## Zr₃Ge₂ (No. 127)
r²SCAN results
ε′(633 nm): 5.9
Im(ε) at 633 nm: 18

## Ga₂Ta₃C (No. 213)
r²SCAN results
ε′(633 nm): 4.8
Im(ε) at 633 nm: 32